| Compound | Symmetry | Functional | Result |
|---|---|---|---|
| Ba4GeP | P4/mmm | r2SCAN | pressure dependence ∂ν_i/∂P of the highest-frequency vibration 11.3 cm-1/GPa; mode Grüneisen parameter of the highest-frequency phonon 1.66; minimum mode Grüneisen parameter for frequencies at or above 50 cm-1 -0.8; bulk modulus of elasticity 27 GPa |
| Fm-3m Rb2SnCl6(110) on Fd-3m Ge(110), fit 2 | - | r²SCAN+rVV10 | work per unit area to separate the interface into two free surfaces 0.727 J/m2; shortest nearest-neighbor distance across the interface 2.27 Å; interface dipole potential 0.231 eV |